First-principles data

formula & space group & theory & remark & result \\
\hline
Rb2U3MoO12 & C2/m, no. 12 & r²SCAN+U & - & electron mass (at 2° from a) 3.6 m_e; electron mass (along b) 7.9 m_e; electron mass (at 2° from the normal to the ab plane) 40 m_e \\
BaRuZnGa2 & P4/mmm & DFT-r2SCAN & - & quadrupole coupling size (Ru) 15.2 MHz; highest NQR line (Ru) 4.56 MHz; field gradient Vzz (Zn) -13.8 ×10²¹ V/m²; field gradient's asymmetry (Zn) 0.00; quadrupole coupling size (Zn) 40.8 MHz; highest NQR line (Zn) 12.2 MHz \\
ZnGa2SeS3 & P1, no. 1 & DFT-r2SCAN & signs depend on the cell's orientation & piezoelectric stress coefficient (e21) 0.01 C/m²; piezoelectric stress coefficient (e22) 0.02 C/m²; piezoelectric stress coefficient (e23) 0.01 C/m²; piezoelectric stress coefficient (e24) 0.00 C/m²; piezoelectric stress coefficient (e25) -0.09 C/m²; piezoelectric stress coefficient (e26) 0.01 C/m² \\
NiFeTa4O12 & Cmmm, no. 65 & r²SCAN+U & - & energy above hull 1 meV/atom; density 8.28 g/cm³; formation energy with spin-orbit coupling -2.827 eV/atom \\